Cd1 Pd7 [Fm-3m, No. 225], uniaxial [110] strain of +2.4%
functional: GGA-PBEsol
lowest optical phonon at the zone centre (negative if imaginary): 85.16 cm⁻¹

lithium difluorophosphate (LiPO2F2) [C2/c, No. 15]
functional: r²SCAN
energy above hull: 0.0 meV/atom
cohesive energy: 4.77 eV/atom
density: 2.04 g/cm³

Ga3 Ir1 Sn2 Y3 [P-62m, No. 189]
functional: r²SCAN
absorption of a small sphere in water (400 to 700 nm): 10 μm²/μm³
absorption of a small sphere in water (700 to 1350 nm): 2.5 μm²/μm³

Ru1 Te2 Y6 [P-62m, No. 189]
functional: r²SCAN+rVV10
bulk modulus: 64 GPa

B1 C1 Nd2 [C2/m, No. 12]
functional: r²SCAN
spread of the superconducting gap over the Fermi surface in r2SCAN: 128 %
coherence length without defects in r2SCAN: 391 nm
London penetration depth without defects in r2SCAN: 95 nm
product of λ and the phonons' mean square energy in r2SCAN: 680 meV²
logarithmic mean energy of the phonons that couple in r2SCAN: 20.3 meV

Cu1 K1 O6 P2 [C2/c, No. 15]
functional: r²SCAN
theoretical least direct gap: 3.20 eV

NiO [Fm-3m], Ni 2p3/2 core level
functional: HSE
binding energy from the valence band top: 851.10 eV

cubic perovskite TlCoF3, 300 K
functional: r²SCAN+U
lattice thermal conductivity: 2.9 W/(m K)
isotopically pure lattice thermal conductivity: 2.9 W/(m K)
lattice thermal conductivity in 100 nm grains: 2.5 W/(m K)
lattice thermal diffusivity: 1.1 mm²/s
isochoric heat capacity: 2.68 MJ/(m³ K)
heat capacity weighted anharmonic linewidth percent of frequency: 4.2